Q: What does r2SCAN give for cubic MnPtCuGa (No. 216)?
A: The magnetic moment is 1.01 μB/atom.

Q: What does r²SCAN+U give for monoclinic Na3Cr(CO3)(PO4) (No. 11)?
A: The magnetic moment is 0.00 μB/atom.

Q: What does r²SCAN+rVV10 give for rhombohedral Rb3Ce3TiS8 (No. 166)?
A: The magnetic moment is 0.20 μB/atom.

Task: estimate the r2SCAN result for tetragonal Mg3VIr4 (No. 123).
Answer: magnetic moment 0.00 μB/atom

Q: What does r²SCAN+U give for trigonal Ba3PuZr2O9 (No. 164)?
A: The magnetic moment is 0.00 μB/atom.

Q: What does r2SCAN give for Na2Ti5Se8 (C2/m)?
A: The magnetic moment is 0.40 μB/atom.

Task: estimate the r²SCAN+rVV10 result for orthorhombic CsYFeS3 (No. 63).
Answer: magnetic moment 0.00 μB/atom

Task: estimate the r2SCAN result for monoclinic Y2Ta2WGe4 (No. 14).
Answer: magnetic moment 0.00 μB/atom

Task: estimate the r²SCAN+U result for monoclinic RbPb2NpBr8 (No. 10).
Answer: magnetic moment 0.33 μB/atom

Q: What does PBEsol give for the (10-10) surface plane of hexagonal NbMnAs (No. 189) (22.3 Å thick film) (remark: not the ground state; doubtful)?
A: The magnetic moment is 0.44 μB/atom.

Q: What does r2SCAN give for Sc2GaAl (Amm2) (remark: the magnetic order is undecided)?
A: The magnetic moment is 0.00 μB/atom.

Task: estimate the r2SCAN result for cubic PdAsS (No. 198).
Answer: magnetic moment 0.00 μB/atom